compound  symmetry  system  functional  remark  energy relative to the P4/mmm order [meV/atom]
intermetallic HfTa2Mn3  I4/mmm  I4/mmm-ordered, unlike-pair fraction 67%  DFT (r2SCAN)  doubtful: it includes the strain energy of another functional's geometry  2.407